Simulation summary

Se on P's site in NaP [P212121] (site 4a at 0.15 0.18 0.12) was studied in r²SCAN with HSE06 band edges, where its (+1/0) thermodynamic transition level above the valence band edge equals 0.69 eV, its (+1/0) thermodynamic transition level below the conduction band edge equals 0.86 eV, its (0/−1) thermodynamic transition level above the valence band edge equals 1.10 eV, its (0/−1) thermodynamic transition level below the conduction band edge equals 0.45 eV, its (−1/−2) thermodynamic transition level above the valence band edge equals 1.41 eV and its (−1/−2) thermodynamic transition level below the conduction band edge equals 0.14 eV.

Within r2SCAN, cubic CaIrGa3 [Pm-3m, #221] is found to have a density ρ of 8.40 g/cm3, an E_hull (compound itself excluded from the hull) of 58 meV atom⁻¹, an energy of cohesion of 4.13 eV atom⁻¹ and a total DOS at the Fermi energy of 0.22 per eV per atom.

Within r2SCAN, Sc3Si5(11-20)/Si(001) interface with In substituted for Si (0.56 × 10¹⁴ atoms per square centimeter) (remark: an idealized interface; this method failed its lab check) is found to have a ΔΦBn (doped − undoped) of 0.09 eV.

Within r²SCAN+rVV10, a H-phase Ti2AlN(0001)/InSe(0001) [P-6m2] stack is found to have a shortest film–substrate distance of 2.45 Å and an interfacial dipole energy of -0.238 eV.

Within PBEsol, rock-salt RbF (uniaxial strain ∥ [110]: -1%) is found to have a low-frequency dielectric constant of 7. As measured, unstrained RbF (NaCl structure, Fm-3m) has a static permittivity of 6.5 (300 K).

Within r2SCAN, HfTaB4 [R-3m] is found to have a formation energy from the elements of -0.9 eV atom⁻¹.

tetragonal YCo2Zn4 [I4/mmm, #139] was studied in r2SCAN, where its formation energy from the elements equals -0.2 eV atom⁻¹.

The 193Ir Mössbauer spectrum of orthorhombic ScTaIr2Sb2 [Pmn2_1, #31] was studied in r2SCAN, where its mean isomer shift δ with respect to metallic iridium equals 0.47 mm/s.